DFT results

compound, symmetry, functional, static permittivity
Be3HgS4, P-43m, PBEsol, 9.8